Computed values

When K₂ZrGeS₅ [Cmc2₁, orthorhombic] is calculated with r2SCAN+rVV10, the hull distance is 34 meV/atom, the E_coh is 4.34 eV per atom and the density is 2.93 g/cm³.
When Mg₂STe [R3m, rhombohedral] is calculated with HSE, the lowest zone-center optical phonon frequency (negative if imaginary) is 31.37 1/cm.
We ran HSE06 + spin-orbit coupling on n-type conduction in Mg₂AsPO₇ [Cm, monoclinic] and found that its absolute Seebeck coefficient S(T = 900 K) at doping level N = 1e+18 cm⁻³ is -545 μV/K, its absolute Seebeck coefficient S(T = 900 K) at doping level N = 1e+19 cm⁻³ is -348 μV/K and its absolute Seebeck coefficient S(T = 900 K) at doping level N = 1e+20 cm⁻³ is -165 μV/K.
When a missing Ge atom (v_Ge) in TlAlGeS₃ [P2₁/m, monoclinic] is calculated with r2SCAN with HSE06 band edges, the acceptor ionization energy (0/1-) is 0.01 eV, the (0/1-) defect level below the bottom of the conduction band is 1.10 eV, the (1-/2-) defect level above the top of the valence band is 0.05 eV and the (1-/2-) defect level below the bottom of the conduction band is 1.06 eV.
We ran r2SCAN+rVV10 shifted to the HSE06 gap on C₁₂H₁₀Cl₂CuN₂O₅ [P1̄, triclinic] and found that its absorption threshold for vertical transitions at α = 1 μm⁻¹ is 3.49 eV, its calculated E_onset − Eg is 0.45 eV, its absorption threshold for vertical transitions at α = 10 μm⁻¹ is 4.06 eV, its linear absorption coefficient (direct transitions, 589 nm) is 0.00 per μm and its limiting efficiency of a 0.5-micrometre-thick solar cell based on the direct absorption spectrum is 1.5 %.
When Mg2MnRh5B2 [P4/mbm] is calculated with r²SCAN, the 3d-projected local density of states at the Fermi level per eV per manganese atom is 0.37, the 4d-projected local density of states at the Fermi level per eV per rhodium atom is 0.43 and the 2p-projected local density of states at the Fermi level per eV per boron atom is 0.16.
When Dy₂SiAt₂ [R3̄m, rhombohedral] is calculated with r2SCAN+rVV10, the in-plane (ab) electron effective mass is 0.21 m_0 and the conduction-band effective mass along c is 5.5 m_0.
When MnP-type ZrTe is calculated with r²SCAN, the G-modulus is 49 GPa and the Young's modulus is 125 GPa.
When F replacing O (F_O) in Y₃AlO₆ [Cmc2₁, orthorhombic] (Wyckoff site 8b, x = 0.16, y = 0.02, z = 0.27, growth conditions minimizing the defect formation energy) is calculated with r2SCAN with HSE06 band edges (remark: further charges may be stable), the energy of defect formation with the Fermi level at the gap centre is -0.79 eV.
When Ca2Cu3Ga2 [C2/m] is calculated with r²SCAN, the magnitude of the Ga quadrupole coupling constant is 12.6 MHz and the maximum gallium nuclear quadrupole resonance (NQR) frequency is 6.46 MHz.
We ran r²SCAN on AlHf₆N₃ [P2₁/m, monoclinic] and found that its bulk modulus is 167 GPa.
We ran r2SCAN+rVV10 on Li3Pu2Br8 [P-1] and found that its volume magnetization μ0M is 0.35 T.
We ran PET-OMat-S+D3(BJ) (machine-learned potential) on Sc₂S₂BrI [Pmm2, orthorhombic] and found that its lowest zone-center optical phonon frequency (negative if imaginary) is 58.09 1/cm.
When FrK5Cl6 [C2/m] is calculated with r2SCAN + spin-orbit coupling, the valence-band spin-splitting energy is 0.00 meV, the valence-band spin-splitting coefficient α is 0.00 eV Å, the spin-orbit-induced spin splitting in the conduction band is 0.00 meV and the linear spin-splitting coefficient of the conduction band is 0.00 eV Å.
We ran r2SCAN+rVV10 on Cu₅InTe₄ [Pm, monoclinic] and found that its density is 6.76 g/cm³, its formation energy with respect to competing phases is 104 meV/atom, its E_coh is 3.40 eV per atom and its electronic density of states at the Fermi level N(EF) is 0.14 per eV per atom.
When Cu4S [P-421c] is calculated with AM05, the N(E) within ~0.4 eV of EF is 0.229 states/eV per atom.